Simulation summary

* orthorhombic In<sub>4</sub>AtBr<sub>3</sub> (Cmmm, No. 65): r2SCAN+rVV10 formation energy per atom -0.57 eV atom⁻¹